Q: What does DFT-PBE give for CuIrNi2 in Pmmm, #47?
A: The conventional cell volume is 48.69 Å³ and the number of atoms in the cell is 4.

Task: estimate the DFT-r2SCAN result for GaNiW in Cmmm, #65.
Answer: unit cell volume 162.4 Å³ and number of formula units Z 4

Task: estimate the DFT-r2SCAN result for Sr2CePaN4 in P2/m.
Answer: cell volume (8 atoms) 137.6 Å³

Q: What does DFT-r2SCAN give for K2NiP2 in Cmcm, #63?
A: The volume of the unit cell is 488.0 Å³, the number of formula units Z is 4 and the volume per atom is 24.40 Å³.

Task: estimate the DFT-r2SCAN result for KO6Os2 in P-31m, #162.
Answer: unit cell volume (Z = 1) 138.2 Å³ and volume per atom 15.35 Å³

Q: What does DFT-r2SCAN give for MgN2Zr in P6_3/mmc, #194?
A: The cell volume V is 90.96 Å³ and the number of formula units Z is 2.

Q: What does PET-OMAD-S (machine-learned potential) give for AsC2Ti3 in P6_3/mmc, #194?
A: The volume of the conventional unit cell is 142.7 Å³ and the number of formula units Z is 2.

Q: What does PET-OMat-S (machine-learned potential) give for Ga3InO6 in R3, #146?
A: The unit cell volume (hexagonal axes) is 325.1 Å³, the number of formula units Z is 3 and the volume per atom is 10.84 Å³.

Task: estimate the DFT-r2SCAN result for K5InSn3 in P21/m.
Answer: unit cell volume (Z = 2) 742.0 Å³

Q: What does PET-OMAD-S (machine-learned potential) give for F2SZr in P4/mmm, #123?
A: The cell volume V (4 atoms) is 84.04 Å³.

Task: estimate the DFT-r2SCAN result for IrRuYZr in P4mm, #99.
Answer: unit cell volume (Z = 1) 74.80 Å³

Task: estimate the r2SCAN+SOC result for Cu3Au-type Ir3Pa.
Answer: volume of the conventional unit cell 67.11 Å³, number of atoms in the cell 4 and volume per atom 16.78 Å³

Q: What does DFT-r2SCAN give for CsLaHf2O6 in Cmmm?
A: The volume of the conventional unit cell is 571.2 Å³, the number of formula units Z is 4 and the volume per atom is 14.28 Å³.

Q: What does M06-SX give for Hf2Si in I4/mcm?
A: The unit-cell volume is 222.2 Å³, the number of atoms in the cell is 12 and the volume per atom is 18.51 Å³.

Q: What does DFT-r2SCAN give for As2Cu2U in P-3m1, #164?
A: The volume of the conventional unit cell (Z = 1) is 93.80 Å³.

Q: What does DFT-r2SCAN give for N4TeZn3 in I-42m, #121?
A: The conventional cell volume (Z = 2) is 200.8 Å³.

Q: What does DFT (LDA) give for HfSSe in P-3m1, #164?
A: The volume of the conventional unit cell is 132.0 Å³ and the number of formula units Z is 2.

Task: estimate the PET-OMAD-S (machine-learned potential) result for CGe7 in P3m1, #156.
Answer: cell volume (8 atoms) 159.3 Å³

Q: What does DFT (LDA) give for ScTe2Tl in R3m, #160?
A: The unit-cell volume (hexagonal axes) is 354.1 Å³, the number of formula units Z is 3 and the volume per atom is 29.51 Å³.

Task: estimate the HISS+SOC result for Bi2La2NiPt in P-4m2, #115.
Answer: conventional cell volume (6 atoms) 157.0 Å³

Task: estimate the DFT-PBEsol result for BaCu2P2 in P4/nmm.
Answer: unit-cell volume (10 atoms) 174.3 Å³

Task: estimate the mBEEF result for Cu2InLaO4 in P-3m1, #164.
Answer: unit-cell volume 129.4 Å³ and number of atoms in the cell 8

Task: estimate the DFT-r2SCAN result for F3In in R-3c, #167.
Answer: volume of the conventional unit cell (hexagonal axes) 354.5 Å³, number of atoms in the cell 24 and volume per atom 14.77 Å³

Task: estimate the mBEEF result for InPd in Pm-3m.
Answer: unit cell volume (Z = 1) 34.45 Å³ and volume per atom 17.23 Å³

Task: estimate the DFT-HSE06 result for Ag2BeSe4Si in I-4, #82.
Answer: unit-cell volume 357.9 Å³ and number of formula units Z 2

Q: What does DFT-PBEsol give for NbO8Ti2V in Immm, #71?
A: The unit cell volume (24 atoms) is 253.6 Å³.

Task: estimate the r2SCAN+rVV10 result for NaSbSeTe in Pm, #6.
Answer: conventional cell volume 118.8 Å³, number of atoms in the cell 4 and volume per atom 29.71 Å³

Task: estimate the PET-MAD-S 1.6+D3(BJ) (machine-learned potential) result for Br2Cl3F3 in Cm, #8.
Answer: cell volume (16 atoms) 334.0 Å³

Task: estimate the DFT (LDA) result for Rb2PbSe2O8 in R-3m.
Answer: cell volume (hexagonal axes) 599.8 Å³, number of atoms in the cell 39 and volume per atom 15.38 Å³

Task: estimate the DFT-r2SCAN result for MgPd2Zn2Zr in P-3m1, #164.
Answer: unit cell volume (6 atoms) 99.42 Å³ and volume per atom 16.57 Å³

Q: What does CHGNet 0.3.0 (machine-learned potential) give for HfSe4Sn in P4/mmm, #123 (remark: doubtful: it relaxed to a cell whose proportions differ from the given one's by over 8%)?
A: The cell volume V is 152.9 Å³ and the number of atoms in the cell is 6.

Q: What does PET-MAD-S 1.6 (machine-learned potential) give for GaN4Sc3 in R-3m, #166?
A: The unit cell volume (hexagonal axes, 24 atoms) is 258.7 Å³ and the volume per atom is 10.78 Å³.